At the r²SCAN+U level, CoCu3O6Rh2 (C2/m) shows a cell volume V of 266.4 Å³ and a number of formula units Z of 2.
At the GFN1-xTB (tight binding) level, 3R-NbSe2 (remark: doubtful: it relaxed to a cell whose proportions differ from the given one's by over 8%) shows a unit cell volume (hexagonal axes, 9 atoms) of 158.9 Å³.
At the r²SCAN level, CrMgS4Sc (Imma) shows a volume of the unit cell (Z = 4) of 566.4 Å³.
According to PBEsol, Se2Si (I-42d) has a unit-cell volume of 305.2 Å³ and a number of formula units Z of 4.
At the r²SCAN level, I2MgO6 (P2_1) shows a conventional cell volume (18 atoms) of 268.9 Å³.
According to PBEsol, Sr4Ni3Sb (Pmm2) has a unit cell volume of 215.0 Å³ and a number of formula units Z of 1.
According to PET-MAD-S 1.6+D3(BJ) (machine-learned potential), Sb2Te3 (R-3m) has a unit cell volume (hexagonal axes) of 493.3 Å³ and a number of atoms in the cell of 15.
At the PBEsol level, AlMo2Ru (P4mm) shows a volume of the unit cell of 58.12 Å³ and a number of atoms in the cell of 4.